Computed values

1. orthorhombic VPdTe2 in Pmna, No. 53: r²SCAN+rVV10 Pd-4d N(E_F) per eV per Pd atom 0.20, V-3d N(E_F) per eV per V atom 0.66, Te-5s N(E_F) per eV per Te atom 0.008, Te-5p N(E_F) per eV per Te atom 0.25
2. monoclinic VNbZnO6 in Cm, No. 8, +2% [100] uniaxial strain: HSE unit-cell parameter a 9.733 Å, length of lattice vector b 3.639 Å, c 6.527 Å, volumetric mass density 4.757 g/cm³, mean NN distance 1.793 Å, shortest O nearest-neighbour distance 1.603 Å
3. AlNbO4 in C2/m, electrons: r²SCAN + SOC Seebeck coefficient (1e+18 cm⁻³ doping, 900 K) -753 μV/K, Seebeck coefficient (1e+19 cm⁻³ doping, 900 K) -554 μV/K, Seebeck coefficient (1e+20 cm⁻³ doping, 900 K) -357 μV/K, Seebeck coefficient (1e+21 cm⁻³ doping, 900 K) -168 μV/K
4. Pt(111)–ZnO(10−10) (wurtzite structure) interface: r²SCAN+rVV10 (remark: this method failed a lab check: a work of adhesion's change between two substrates) interface separation energy 1.65 J m-2, W_ad (capped at 2γ_metal) 1.65 J m-2, Young contact angle θ_Y 102 degrees
5. Sr4PbSe5 in I4/m, on the lattice of Sr4PbS5: GGA-PBEsol lowest optical-branch frequency at the BZ center (negative for an imaginary mode) 50.31 cm-1, mean high-frequency relative permittivity 7.375, polarization-averaged long-wavelength refractive index 2.716, linear birefringence (e-ray index minus o-ray index) 0.337
6. orthorhombic LiNaRb2Te2 in Ibam, No. 72: r²SCAN+rVV10 rubidium electric field gradient (V_zz) 1.51 ×10²¹ V/m², quadrupole asymmetry parameter for rubidium 0.33, absolute value of the nuclear quadrupole coupling constant of rubidium 4.87 MHz, highest pure quadrupole resonance frequency of rubidium 2.48 MHz, sodium electric field gradient (V_zz) 0.45 ×10²¹ V/m², quadrupole asymmetry parameter for sodium 0.69
7. tetragonal Rb2CsI2Br in I4/mmm, No. 139: r²SCAN+rVV10 formation energy relative to the convex hull 24 meV/atom, cohesive energy (E_coh) 2.95 eV/atom, volumetric mass density 3.67 g/cm³, E_form (SOC) -1.798 eV/atom
8. triclinic Zr2ON2 in P1, No. 1: r²SCAN (remark: signs depend on the cell's orientation) Pockels tensor component r62 -1.34 pm/V, Pockels tensor component r21 -1.26 pm/V, Pockels tensor component r52 -0.29 pm/V, Pockels tensor component r33 -0.24 pm/V, Pockels tensor component r23 -0.24 pm/V, Pockels tensor component r12 0.18 pm/V
9. orthorhombic GaNi5 in Cmmm, No. 65: r²SCAN ε_2^inter(3 eV) 10, ε_2^inter(5 eV) 7.1
10. B-type Sc2O3 in C2/m, No. 12: HISS theoretical minimum direct band gap 6.406 eV; vs experimental value: Sc2O3 (Ia-3): band gap = 5.7 eV
11. orthorhombic Co2YLaO6 in Pmc21, No. 26: r²SCAN+U shifted to the HSE06 gap zero-frequency electronic refractive index 2.40, high-frequency relative permittivity 5.74, real refractive index (589 nm) 2.55, optical anisotropy Δn in the long-wavelength limit 0.012, Δn at 589 nm 0.014, Abbe number 10
12. tetragonal AlZn4Ti5 in P4/mmm, No. 123, (110)-oriented surface, 5.9 Å thick layer: HSE (remark: doubtful) net magnetic moment μ 0.69 μ_B/atom